{"compound": "I-42d CuGaTe2(110) on F-43m CdS(110)", "method": "r2SCAN+rVV10 with dielectric-dependent hybrid r2SCAN band edges", "remark": "this method missed its lab check", "E_c(CuGaTe₂) - E_c(CdS) [eV]": 0.53}